First-principles data

At the MACE-MPA-0 (machine-learned potential) level, Ru2ZnMo3V6 (Immm, #71) shows a formation energy of -0.2 eV/atom.

At the DFT (r2SCAN) level, V5As4 (I4/m, #87) shows a density of 6.62 g/cm³, an energy above competing phases of 39 meV/atom, a cohesive energy of 4.46 eV/atom and a states at Fermi level of 0.50 per eV per atom.

At the DFT (r2SCAN) level, RuLa8Ge2 (C2/m, #12) shows a formation energy of -0.4 eV/atom.

According to SevenNet-l3i5 (machine-learned potential), Hf4Ni4AlGaSb2 (I-4) has a shear modulus (Hill average) of 42.15 GPa, a Young's modulus (Hill average) of 114.7 GPa, a highest zone-centre vibration of the computed cell of 250.9 cm⁻¹, an energy of mixing from Hf2Ni2AlSb and Hf2Ni2GaSb in the I-42d structure of 0.456 meV/atom, a Poisson's ratio (Hill average) of 0.360 and a longitudinal speed of sound in a polycrystal of 4.458 km/s.